Formula	Symmetry	System	Theory	Remark	Result
tetragonal Li$_{2}$MgHg$_{3}$	P4/mmm	-	r²SCAN	-	reflectance (450 nm) 85 %; reflectance (550 nm) 81 %; reflectance (633 nm) 80 %; reflectance (650 nm) 80 %
monoclinic Y$_{2}$Cu$_{2}$Si	C2/c	-	r²SCAN	-	field gradient Vzz (Si) -0.49 ×10²¹ V/m²
hexagonal YMgRu	P$\bar{6}$2m	-	r²SCAN	-	volume 20.3 Å³/atom
Mg6Ag2Pd	P-3m1	on the lattice of Mg6Rh2Pd	rMS-RPBEl	-	density of states within about 0.2 eV of the Fermi level 0.284 states/eV per atom
ScSn$_{2}$/3C-SiC(110) Schottky contact	-	-	r²SCAN with HSE06 band edges	this method failed its lab check	electron barrier 0.64 eV; hole barrier 1.58 eV
rhombohedral La$_{2}$Pt$_{2}$Zn$_{15}$	R$\bar{3}$m	-	r²SCAN	-	calculated band gap 0.00 eV
triclinic Mo$_{2}$Se$_{3}$Te	P$\bar{1}$	-	r²SCAN+D3(BJ)	-	lattice constant a 6.627 Å; lattice constant b 6.937 Å; lattice constant c 7.403 Å; density 6.884 g/cm³; mean distance to the nearest neighbour 2.561 Å; mean distance from Te to its 3 nearest neighbours 2.794 Å
Co2AuS4	Fd-3m	-	r²SCAN	-	shear modulus 37.7 GPa; Young's modulus 103 GPa; Poisson ratio 0.36; density 6.52 g/cm³; hydrostatic bulk modulus 123 GPa; universal anisotropy index 0.01
monoclinic Mg$_{6}$MnGa$_{2}$	Cm	-	r²SCAN	-	net moment 0.00 μB/atom
triclinic C$_{14}$H$_{13}$BrO$_{4}$	P$\bar{1}$	-	r²SCAN+rVV10	-	mean Bader basin volume (C) 9.6 Å³; mean Bader basin volume (H) 6.1 Å³; mean Bader basin volume (O) 15.3 Å³; mean Bader basin volume (Br) 34.7 Å³
CePO4	P6222	-	r²SCAN+U	-	calculated least direct gap 2.01 eV
Sr2CoAuN	P4/mmm	(001) surface, ending in half a plane of CoAu over Sr2N	r²SCAN	-	outer atoms move out from slab middle (Co) -0.07 Å; outer atoms move out from slab middle (Au) 0.09 Å
pyrite-type PtP2	Pa-3	-	HSE06 + spin-orbit coupling	-	undoped conductivity over relaxation time (900 K) 0.00075 ×10¹⁸ per Ω m s
tetragonal K$_{2}$TiWN$_{4}$	I$\bar{4}$	-	r²SCAN	-	mean electron mass 0.75 m_e
MoNi9In2	P4/mmm	-	r²SCAN	-	interband ε2 (3 eV) 14; interband ε2 (5 eV) 7.3
SrSnO3	Imma	electrons	r²SCAN + spin-orbit coupling	-	Seebeck coefficient at 900 K (doping 1e+18 per cm³) -497 μV/K; Seebeck coefficient at 900 K (doping 1e+19 per cm³) -301 μV/K; Seebeck coefficient at 900 K (doping 1e+20 per cm³) -127 μV/K
tetragonal AgIn$_{2}$PSe$_{2}$	I$\bar{4}$m2	positive charge carriers (holes)	r²SCAN + spin-orbit coupling	The undoped crystal's own electrons and holes change the coefficient by 10 μV/K or more up to 10¹⁹ per cm³ at 600 K and up to 10¹⁹ at 900 K, and the second set's often at heavier doping and lower temperature too. Those values, of which some even have their sign reversed, hang on the gap, and on giving electrons and holes the same relaxation time. r2SCAN usually makes a gap too narrow. HSE06 gives these bands a gap of 0.81 eV	highest power factor over relaxation time (300 K) 14 ×10¹⁰ W/(m K² s); highest power factor over relaxation time (600 K) 40 ×10¹⁰ W/(m K² s); highest power factor over relaxation time (900 K) 61 ×10¹⁰ W/(m K² s)
tetragonal Hg$_{3}$CdS$_{4}$	I$\bar{4}$2m	-	r²SCAN+rVV10	-	mean Bader charge (Hg) 0.59 e; mean Bader charge (Cd) 0.93 e; mean Bader charge (S) -0.68 e
rhombohedral Ni$_{2}$(SO$_{4}$)$_{3}$	R$\bar{3}$	-	r²SCAN+U	-	log moment slope with log volume 1.57; hydrostatic bulk modulus 41.2 GPa
monoclinic Sr$_{2}$CaIn$_{2}$Sb$_{4}$	C2/m	-	r²SCAN+rVV10	-	energy of formation -0.82 eV/atom
rhombohedral Na$_{2}$NbI$_{6}$	R$\bar{3}$	-	r²SCAN+rVV10	-	mean Bader charge (Na) 0.86 e; mean Bader charge (Nb) 1.68 e; mean Bader charge (I) -0.57 e
Pnma Ca2Ge(011) on I-42d CuGaS2(110)	-	-	r²SCAN+rVV10 with HSE06 band edges	-	valence offset (film less substrate) 1.65 eV; conduction offset (film less substrate) 0.16 eV
zinc-blende AlP	-	-	G₀W₀@r²SCAN	-	calculated least direct gap by G0W0 with spin-orbit coupling 4.50 eV; calculated excess of the least direct gap over the band gap by G0W0 with spin-orbit coupling 1.86 eV
monoclinic ScV$_{2}$O$_{6}$	Cm	-	r²SCAN+U	-	mean on site force constant (Sc) 184 N/m; mean on site force constant (V) 615 N/m; mean on site force constant (O) 241 N/m
NdSiBO5	P31	-	r²SCAN	-	energy of formation -3.22 eV/atom
Ta4Nb4V	I4/mmm	-	r²SCAN	-	resistivity times mean free path along worst axis 11.7 ×10⁻¹⁶ Ω m²
orthorhombic Mn$_{5}$Co$_{6}$Cd	Cmmm	-	BEEF-vdW	doubtful: it includes the strain energy of another functional's geometry	energy of formation 0.09 eV/atom
trigonal HgSnSe	P3m1	-	GGA-PBEsol	-	energy of formation -0.23 eV/atom
orthorhombic Ta$_{5}$Ru$_{3}$	Cmmm	-	r²SCAN	-	resistivity times mean free path along worst axis 22.7 ×10⁻¹⁶ Ω m²
orthorhombic Ti$_{6}$Fe$_{5}$Ir	Cmmm	-	r²SCAN	-	mean Bader basin volume (Ti) 9.7 Å³; mean Bader basin volume (Fe) 16.1 Å³; mean Bader basin volume (Ir) 22.8 Å³
amorphous SiO$_{2}$/predominantly crystalline HfO$_{2}$ with an oxide layer of 50% europium and 50% lutetium at 10.9×10¹⁴ cations/cm²	-	-	r²SCAN with HSE06's opening	a learned potential made the glass; this method failed its lab check; 4f levels left out	calculated slab gap 4.857 eV
FeTiTaO6	P42nm	-	r²SCAN+U	-	energy above hull 14 meV/atom; density 6.44 g/cm³; formation energy with spin-orbit coupling -2.813 eV/atom